First-principles data

Formula; Space group; Theory; Result
Mn2RuInN; P4/mmm, tetragonal; SevenNet-l3i5 (machine-learned potential); "conventional cell volume 65.26 Å³; number of atoms in the cell 5; volume per atom 13.05 Å³"
CdZn3S4; I-42m, tetragonal; SOGGA; unit cell volume (16 atoms) 324.5 Å³
In2AsBi; I-42d, tetragonal; PET-OMAD-S (machine-learned potential); "unit-cell volume (16 atoms) 522.6 Å³; volume per atom 32.66 Å³"
Au2LiSb; P4/mmm; r²SCAN; "volume of the unit cell 75.09 Å³; number of atoms in the cell 4"
Hg2SSe; P6_3mc, hexagonal; GGA-PBE; "unit cell volume 232.8 Å³; number of formula units Z 2"
Mn2Co3Si; Cmmm, orthorhombic; PET-OMat-S (machine-learned potential); "unit cell volume (24 atoms) 272.6 Å³; volume per atom 11.36 Å³"
Li2MgTl; Fm-3m, cubic; PET-OMat-S (machine-learned potential); "unit cell volume 307.1 Å³; number of atoms in the cell 16; volume per atom 19.19 Å³"
BiIn3Se6; Pm, monoclinic; PET-OMat-S+D3(BJ) (machine-learned potential); "unit-cell volume 258.3 Å³; number of formula units Z 1"
SiC3; Imm2, orthorhombic; GFN1-xTB (tight binding); "volume of the unit cell (Z = 4) 133.7 Å³; volume per atom 8.353 Å³"
ε-molybdenum(VI) oxide; -; r2SCAN+rVV10; "unit-cell volume 98.40 Å³; number of formula units Z 2; volume per atom 12.30 Å³"
Li2RhGa; F-43m; LDA; "cell volume V (16 atoms) 200.4 Å³; volume per atom 12.52 Å³"
Ca2ZnAl3; R-3m, rhombohedral; LDA; unit-cell volume (hexagonal axes, Z = 3) 351.6 Å³
Pb2CdSnTe4; R3m, rhombohedral; HSE06; "unit cell volume (hexagonal axes, Z = 3) 774.2 Å³; volume per atom 32.26 Å³"
indium disilicate; C2/m, monoclinic; r2SCAN+rVV10; "volume of the unit cell 261.8 Å³; number of formula units Z 2; volume per atom 11.90 Å³"
silver; Fm-3m, cubic; r²SCAN; "unit-cell volume 69.27 Å³; number of atoms in the cell 4"
Cs2RbNpBr6; P21/c; r2SCAN+rVV10; volume of the unit cell (Z = 2) 831.6 Å³